Crystal  Symmetry  Functional  Resistivity's change with a tenth of the assumed scattering rate [%]
Ag$_{2}$IrO$_{4}$  C2/m  r²SCAN+DMFT at 600 K  89